First-principles data

Crystal	Symmetry	System	Method	Remark	Result
Rh2NbTi5	I4/mmm	-	r2SCAN	-	volume dependence of the magnetic moment, ∂ln m/∂ln V 1.58; B 161 GPa
BeZn3Te4	P-43m	Te on the Zn site	HSE06	further charges may be stable	charge-state transition level (2+/+) referenced to the VBM 0.23 eV; charge-state transition level (2+/+) under the CBM 2.55 eV; charge-state transition level (+/0) referenced to the VBM 0.51 eV; charge-state transition level (+/0) under the CBM 2.27 eV; charge-state transition level (0/2-) referenced to the VBM 1.52 eV; charge-state transition level (0/2-) under the CBM 1.25 eV